ScLuBa₂H₂O₄ [C2, #5] by r²SCAN → cell volume (Z = 4) 600.8 Å³, volume per atom 15.02 Å³
YI₂F [Immm, #71] by r2SCAN+rVV10 → cell volume (8 atoms) 270.3 Å³, volume per atom 33.79 Å³
ZrRu₂Si₂ (zirconium ruthenium silicide) [I4/mmm, #139] by GGA-PBEsol → cell volume (10 atoms) 153.1 Å³
ZrMo₂Se₈ (zirconium molybdenum selenide) [P3̄m1, #164] by PET-OMAD-S+D3(BJ) (machine-learned potential) (remark: doubtful: it relaxed to a cell whose proportions differ from the given one's by over 8%) → cell volume (11 atoms) 282.9 Å³
BiTaO₄ (bismuth orthotantalate) [C2/c, #15] by HSE06 → cell volume 333.8 Å³, number of formula units Z 4
antiperovskite SnMn₃N [Pm3̄m, #221] by r²SCAN → cell volume 68.25 Å³, number of atoms in the cell 5, volume per atom 13.65 Å³
Ga₂AlB₃ (gallium aluminum boride) [P1̄, #2] by r²SCAN → cell volume 857.5 Å³, number of formula units Z 12
HfZrSi2As2 [P4mm] by optPBE-vdW → cell volume 110.1 Å³, number of formula units Z 1, volume per atom 18.35 Å³
Ca₄Zr₃O₁₀ (calcium zirconium oxide) [I4/mmm, #139] by MACE-MPA-0 (machine-learned potential) → cell volume (34 atoms) 495.9 Å³
HfTe₄ (hafnium telluride) [P4/nmm, #129] by rev-vdW-DF2 → cell volume 287.7 Å³, number of atoms in the cell 10
α-tin(II) selenide [Pnma, #62] by r2SCANh → cell volume (8 atoms) 226.9 Å³
Ti-Ni-Al compound TiNi₂Al [Fm3̄m, #225] by EAM (force field) → cell volume 222.7 Å³, number of atoms in the cell 16
ZrMoC₂ (zirconium molybdenum carbide) [R3m, #160] by HSE12s → cell volume (hexagonal axes, 12 atoms) 136.7 Å³, volume per atom 11.39 Å³
Ca₃SiO [Pnma, #62] by MACE-MPA-0 (machine-learned potential) → cell volume (20 atoms) 430.9 Å³
FeVO₃ (iron vanadium oxide) [Cmcm, #63] by r2SCAN+U → cell volume (20 atoms) 287.2 Å³, volume per atom 14.36 Å³
Sn₂Zn₂AsP₃ [C2, #5] by r2SCAN+rVV10 → cell volume 367.7 Å³, number of atoms in the cell 16